| Compound | Symmetry | Case | Functional | Remark | Result |
|---|---|---|---|---|---|
| ZnAlGe2As4 | Fmm2, no. 42 | - | DFT-r2SCAN | - | elastic constant (C11) 96.3 GPa; elastic constant (C12) 50.0 GPa; elastic constant (C13) 32.5 GPa; elastic constant (C22) 120 GPa; elastic constant (C23) 60.1 GPa; elastic constant (C33) 79.1 GPa |
| BaNiZn | Pnma, no. 62 | - | DFT-r2SCAN | - | volume 27 Å³/atom |
| amorphous Fe75B20W5 | - | - | DFT-r2SCAN | a learned potential made the glass | density 8.20 g/cm³ |
| InAsSe3 | Cmc21, no. 36 | (150) facet, Se-terminated, with AsSe beneath | r²SCAN+rVV10 | - | tensile surface stress averaged over directions 0.3 N/m |
| Ca2RhAu3Ga4 | P-4m2, no. 115 | - | DFT-r2SCAN | - | resistivity times mean free path along worst axis 38.0 ×10⁻¹⁶ Ω m² |
| D03-ordered triiron aluminide | - | - | PBEsol+DMFT | - | largest lasting moment of a d shell in the paramagnet 2.296 μB; largest instantaneous moment of a d shell 2.597 μB |
| Ta2Al | I4/mmm | - | OFR2 | - | volume 17 Å³/atom |
| spinel CuTi2S4 | - | - | DFT-HSE06 | - | sizes of the largest moments within atomic spheres (Ti) 0.47 μB |
| niobium gallium carbide | R3m, no. 160 | - | DFT-HSE06 | - | formation energy -0.7 eV/atom |
| TiIrRhCd | F-43m, no. 216 | - | DFT-PBEsol | - | transverse speed of sound in a polycrystal 2.394 km/s; elastic Debye temperature 324.2 K |
| Li2AgNp3S8 | R3m, no. 160 | - | DFT-r2SCAN | - | hole mass (in the ab plane) 2.2 m_e; hole mass (along c) 5.9 m_e |
| C4H7I2NS2 | Cc, no. 9 | - | r²SCAN+rVV10 | - | mean Bader basin volume (C) 8.8 Å³; mean Bader basin volume (H) 6.1 Å³; mean Bader basin volume (N) 10.5 Å³; mean Bader basin volume (S) 27.4 Å³; mean Bader basin volume (I) 45.8 Å³ |